Calculated properties

Task: estimate the HSE06 hybrid DFT result for griceite (LiF) (on the r2SCAN structure) (remark: on the structure from r²SCAN).
Answer: high-frequency dielectric constant ε<sub>∞</sub> 1.97
In the lab, it shows an electronic permittivity of 1.9 (cubic).